{"formula": "SiO2", "sg": "I4/m", "observed": "SiO2 (phase not stated): formation enthalpy = -910.9 kJ/mol (298 K)", "xc": "GGA-PBEsol", "ΔH_f [eV atom⁻¹]": -2.73}
{"formula": "Cd (0001)/La2SiO5 (−101) (X1 oxyorthosilicate type) stack", "xc": "r2SCAN+rVV10", "remark": "this method failed a lab check: a work of adhesion's change between two substrates", "work of separation [J/m²]": 0.57, "work of adhesion (limited to the metal's work of cohesion) [J/m²]": 0.57, "contact angle (CA) [°]": 76}
{"formula": "cubic HfO2 (110) on a SiO2 (100) [P41212] substrate", "xc": "r2SCAN+rVV10 with HSE06 band edges", "band offset VBM(HfO2) − VBM(SiO2) [eV]": 0.465, "band offset CBM(HfO2) − CBM(SiO2) [eV]": -1.66}
{"formula": "Sr2Ag(BO3)2", "sg": "C2/m", "case": "600 K", "xc": "r²SCAN", "median group velocity of heat-carrying phonons along the direction of lowest thermal conductivity [km/s]": 1.4, "median lifetime of phonons carrying heat along the worst-conducting direction [ps]": 1.5}
{"formula": "YRh4In3", "sg": "R-3m", "xc": "r²SCAN", "interband imaginary permittivity ε″ at 0.5 eV": 38, "interband imaginary permittivity ε″ at 0.75 eV": 29, "interband imaginary permittivity ε″ at 1 eV": 24, "interband imaginary permittivity ε″ at 1.25 eV": 23, "interband imaginary permittivity ε″ at 1.5 eV": 23, "interband imaginary permittivity ε″ at 2 eV": 17}
{"formula": "Al4SnO7", "sg": "Pmn21", "case": "point defect Al_i", "xc": "r2SCAN with HSE06 band edges", "remark": "further charges may be stable", "ZPL for capture of a valence-band hole (initial charge state +1) [eV]": 2.42, "relaxation energy E_rel (hole capture, initial charge +1) [eV]": 0.98, "average phonon energy for hole capture in charge state +1 [meV]": 62, "S (Huang–Rhys, lower bound) for h⁺ capture at q = +1": 15.9, "classical NMP hole-capture barrier (initial charge state +1) [eV]": 0.52, "photoluminescence peak energy for radiative recombination of a valence-band hole with the defect in charge state +1 [eV]": 1.43}
{"formula": "KNiScF6", "sg": "Imma", "xc": "r2SCAN+U", "hole effective mass along a [m0]": 1.9}
{"formula": "ScPSe3S", "sg": "P-1", "case": "point defect S_Se, 2i site, fractional coordinates 0.12, 0.54, 0.79, growth regime where this defect forms most readily", "xc": "r2SCAN+rVV10 with HSE06 band edges", "formation energy (charge 0, Fermi level at VBM) [eV]": 0.01, "formation energy (charge -2, Fermi level at VBM) [eV]": 4.61}
{"formula": "MgHBr", "sg": "Pbca", "xc": "r2SCAN+rVV10 shifted to the HSE06 gap", "direct absorption edge (α = 1 μm⁻¹) [eV]": 5.46, "calculated absorption onset relative to the band gap [eV]": 0.27, "direct absorption edge (α = 10 μm⁻¹) [eV]": 5.85, "589 nm absorption coefficient due to k-conserving transitions [per μm]": 0.00, "ideal solar cell efficiency η (thickness L = 0.5 μm, direct absorption) [%]": 0.0}
{"formula": "NdNi2B2C", "sg": "I4/mmm", "xc": "r²SCAN", "single-crystal elastic constant C11 [GPa]": 300, "single-crystal elastic constant C12 [GPa]": 122, "single-crystal elastic constant C13 [GPa]": 140, "single-crystal elastic constant C33 [GPa]": 253, "single-crystal elastic constant C44 [GPa]": 65.1, "single-crystal elastic constant C66 [GPa]": 125}
{"formula": "Mg6Rh2Ag", "sg": "P42/mnm", "xc": "r²SCAN", "L*": 78, "redness (a*)": 3, "b* value": -1, "CIE 1976 a,b chroma": 3}
{"formula": "RhS2O6F2", "sg": "P-1", "xc": "r2SCAN+rVV10", "single-crystal elastic constant C45 [GPa]": 2.2, "single-crystal elastic constant C46 [GPa]": -1.2, "single-crystal elastic constant C56 [GPa]": 7.5}
{"formula": "Lu3As2Se", "sg": "P-3m1", "xc": "r²SCAN", "principal EFG component V_zz at the As site [×10²¹ V/m²]": 1.15, "EFG asymmetry parameter η at the As site": 0.00, "As NQCC (absolute value) [MHz]": 8.63, "highest pure quadrupole resonance frequency of arsenic [MHz]": 4.31, "principal EFG component V_zz at the Se site [×10²¹ V/m²]": -1.28, "EFG asymmetry parameter η at the Se site": 0.00}
{"formula": "film of cubic TaC (100) on rhombohedral Al2O3 (01-12)", "xc": "r2SCAN+rVV10", "minimum distance across the interface d_min [Å]": 2.26, "interfacial dipole energy [eV]": 0.0347}
{"formula": "YScF6", "sg": "Fm-3m", "case": "electrons", "xc": "HSE06 + spin-orbit coupling", "absolute Seebeck coefficient S(T = 600 K) at doping level N = 1e+18 cm⁻³ [uV/K]": -816, "absolute Seebeck coefficient S(T = 600 K) at doping level N = 1e+19 cm⁻³ [uV/K]": -617, "absolute Seebeck coefficient S(T = 600 K) at doping level N = 1e+20 cm⁻³ [uV/K]": -419, "absolute Seebeck coefficient S(T = 600 K) at doping level N = 1e+21 cm⁻³ [uV/K]": -222}
{"formula": "film of cubic ScSb (100) on monoclinic Y2GeO5 (10-1)", "xc": "r2SCAN+rVV10", "minimum distance across the interface d_min [Å]": 2.00, "interfacial dipole energy [eV]": 0.57}